Calculated properties

monoclinic RbCuInCl₆ [C2] was studied in r2SCAN+rVV10, where its net magnetization equals 0.11 Bohr magnetons per atom. Within PBEsol+SOC, orthorhombic FeSn₂ (iron distannide) [Fmmm] is found to have a net magnetization of 0.00 Bohr magnetons per atom. Within r2SCAN meta-GGA, orthorhombic GdYRh₂Ga [Imm2] is found to have a net magnetization of 0.00 Bohr magnetons per atom. Within r2SCAN meta-GGA, hexagonal Mn₃CoGe₂ [P-6m2] is found to have a net magnetization of 0.00 Bohr magnetons per atom. tetragonal CdGa₂SnP₄ [I-4] was studied in HSE06+D3, where its net magnetization equals 0.00 Bohr magnetons per atom. Within r2SCAN meta-GGA, Mn4Rh4C [I4/mmm] is found to have a net magnetization of 0.11 Bohr magnetons per atom. Within r2SCAN+rVV10, tetragonal Y₂HgS₄ [I-4m2] is found to have a net magnetization of 0.00 Bohr magnetons per atom. orthorhombic LiMgIrO₄ [Imma] was studied in r2SCAN meta-GGA, where its net magnetization equals 0.00 Bohr magnetons per atom.